At the r2SCAN+U+rVV10 shifted to the HSE06 gap level, hexagonal CsMnBr₃ (cesium manganese bromide) (space group P6₃/mmc) shows a threshold energy for direct absorption of 1 per micrometer of 4.84 eV, a computed blueshift of the absorption onset from the bandgap of 0.09 eV, a threshold energy for direct absorption of 10 per micrometer of 5.04 eV, a direct absorption coefficient at 589 nm of 0.00 per μm and a theoretical maximum power conversion efficiency of a 0.5 μm thick solar cell from direct absorption of 0.0 %. According to r2SCAN+U shifted to the HSE06 gap, monoclinic LiTiP₂O₇ (lithium titanium pyrophosphate) (space group P2₁) has a threshold energy for direct absorption of 1 per micrometer of 3.41 eV, a computed blueshift of the absorption onset from the bandgap of 0.23 eV, a threshold energy for direct absorption of 10 per micrometer of 5.95 eV, a direct absorption coefficient at 589 nm of 0.00 per μm and a theoretical maximum power conversion efficiency of a 0.5 μm thick solar cell from direct absorption of 0.8 %. According to r2SCAN shifted to the HSE06 gap, tetragonal BeSe (beryllium selenide) (space group P4₂/mnm) has a threshold energy for direct absorption of 1 per micrometer of 4.87 eV, a computed blueshift of the absorption onset from the bandgap of 1.13 eV, a threshold energy for direct absorption of 10 per micrometer of 5.51 eV, a direct absorption coefficient at 589 nm of 0.00 per μm and a theoretical maximum power conversion efficiency of a 0.5 μm thick solar cell from direct absorption of 0.0 %. At the r2SCAN shifted to the HSE06 gap level, tetragonal BeBaH₄ (space group P4₂/nmc) shows a threshold energy for direct absorption of 1 per micrometer of 4.30 eV, a computed blueshift of the absorption onset from the bandgap of 0.19 eV, a threshold energy for direct absorption of 10 per micrometer of 4.66 eV, a direct absorption coefficient at 589 nm of 0.00 per μm and a theoretical maximum power conversion efficiency of a 0.5 μm thick solar cell from direct absorption of 0.0 %. According to r2SCAN+rVV10 shifted to the HSE06 gap, monoclinic C₁₀H₁₇NO₃ (space group P2₁) has a threshold energy for direct absorption of 1 per micrometer of 6.64 eV, a computed blueshift of the absorption onset from the bandgap of 0.28 eV, a threshold energy for direct absorption of 10 per micrometer of 6.84 eV, a direct absorption coefficient at 589 nm of 0.00 per μm and a theoretical maximum power conversion efficiency of a 0.5 μm thick solar cell from direct absorption of 0.0 %. According to r2SCAN shifted to the HSE06 gap, trigonal Mo₂ScNaO₈ (space group P3̄m1) has a threshold energy for direct absorption of 1 per micrometer of 5.36 eV, a computed blueshift of the absorption onset from the bandgap of 0.16 eV, a threshold energy for direct absorption of 10 per micrometer of 5.46 eV, a direct absorption coefficient at 589 nm of 0.00 per μm and a theoretical maximum power conversion efficiency of a 0.5 μm thick solar cell from direct absorption of 0.0 %. At the r2SCAN shifted to the HSE06 gap level, monoclinic PdLi₂NaF₈ (space group P2/m) shows a threshold energy for direct absorption of 1 per micrometer of 3.46 eV, a computed blueshift of the absorption onset from the bandgap of 0.16 eV, a threshold energy for direct absorption of 10 per micrometer of 5.81 eV, a direct absorption coefficient at 589 nm of 0.00 per μm and a theoretical maximum power conversion efficiency of a 0.5 μm thick solar cell from direct absorption of 1.2 %. According to r2SCAN shifted to the HSE06 gap, trigonal Cr₂AgRb₃O₈ (space group P3̄m1) has a threshold energy for direct absorption of 1 per micrometer of 3.94 eV, a computed blueshift of the absorption onset from the bandgap of 0.04 eV, a threshold energy for direct absorption of 10 per micrometer of 4.00 eV, a direct absorption coefficient at 589 nm of 0.00 per μm and a theoretical maximum power conversion efficiency of a 0.5 μm thick solar cell from direct absorption of 0.1 %. According to r2SCAN shifted to the HSE06 gap, orthorhombic Cs₂ZrO₃ (cesium zirconate) (space group Cmcm) has a threshold energy for direct absorption of 1 per micrometer of 5.54 eV, a computed blueshift of the absorption onset from the bandgap of 0.14 eV, a threshold energy for direct absorption of 10 per micrometer of 6.15 eV, a direct absorption coefficient at 589 nm of 0.00 per μm and a theoretical maximum power conversion efficiency of a 0.5 μm thick solar cell from direct absorption of 0.0 %. According to r2SCAN shifted to the HSE06 gap+SOC, PbMgGe2Cl8 (space group P-1) has a threshold energy for direct absorption of 1 per micrometer of 3.88 eV, a computed blueshift of the absorption onset from the bandgap of 0.15 eV, a threshold energy for direct absorption of 10 per micrometer of 4.02 eV, a direct absorption coefficient at 589 nm of 0.00 per μm and a theoretical maximum power conversion efficiency of a 0.5 μm thick solar cell from direct absorption of 0.1 %. At the r2SCAN shifted to the HSE06 gap level, Cs2IF7 (space group C2/c) shows a threshold energy for direct absorption of 1 per micrometer of 5.02 eV, a computed blueshift of the absorption onset from the bandgap of 0.02 eV, a threshold energy for direct absorption of 10 per micrometer of 5.03 eV, a direct absorption coefficient at 589 nm of 0.00 per μm and a theoretical maximum power conversion efficiency of a 0.5 μm thick solar cell from direct absorption of 0.0 %. According to r2SCAN shifted to the HSE06 gap, BaPd2O3 (space group I41/amd) has a threshold energy for direct absorption of 1 per micrometer of 3.03 eV, a computed blueshift of the absorption onset from the bandgap of 0.27 eV, a threshold energy for direct absorption of 10 per micrometer of 3.34 eV, a direct absorption coefficient at 589 nm of 0.00 per μm and a theoretical maximum power conversion efficiency of a 0.5 μm thick solar cell from direct absorption of 3.6 %. At the r2SCAN shifted to the HSE06 gap level, orthorhombic KFr₃F₄ (space group Cmmm) shows a threshold energy for direct absorption of 1 per micrometer of 6.61 eV, a computed blueshift of the absorption onset from the bandgap of 0.46 eV, a threshold energy for direct absorption of 10 per micrometer of 7.81 eV, a direct absorption coefficient at 589 nm of 0.00 per μm and a theoretical maximum power conversion efficiency of a 0.5 μm thick solar cell from direct absorption of 0.0 %. At the r2SCAN shifted to the HSE06 gap level, orthorhombic WZn₂CaN₄ (space group Pmn2₁) shows a threshold energy for direct absorption of 1 per micrometer of 4.00 eV, a computed blueshift of the absorption onset from the bandgap of 0.53 eV, a threshold energy for direct absorption of 10 per micrometer of 4.07 eV, a direct absorption coefficient at 589 nm of 0.00 per μm and a theoretical maximum power conversion efficiency of a 0.5 μm thick solar cell from direct absorption of 0.0 %. According to r2SCAN shifted to the HSE06 gap, monoclinic AlNa₃S₃ (space group P2₁/c) has a threshold energy for direct absorption of 1 per micrometer of 4.40 eV, a computed blueshift of the absorption onset from the bandgap of 0.33 eV, a threshold energy for direct absorption of 10 per micrometer of 5.10 eV, a direct absorption coefficient at 589 nm of 0.00 per μm and a theoretical maximum power conversion efficiency of a 0.5 μm thick solar cell from direct absorption of 0.0 %. At the r2SCAN shifted to the HSE06 gap level, monoclinic Na₂HgS₂O₈ (space group C2/c) shows a threshold energy for direct absorption of 1 per micrometer of 4.94 eV, a computed blueshift of the absorption onset from the bandgap of 0.69 eV, a threshold energy for direct absorption of 10 per micrometer of 5.51 eV, a direct absorption coefficient at 589 nm of 0.00 per μm and a theoretical maximum power conversion efficiency of a 0.5 μm thick solar cell from direct absorption of 0.0 %.